Calculated properties

ordered Cs$_{0.75}$Rb$_{0.25}$SnBi (No. 8), -1.5% [001] uniaxial strain by r2SCAN meta-GGA => longest center-to-vertex distance in the Rb coordination polyhedron 3.837 Å, average lateral strain 0.459 %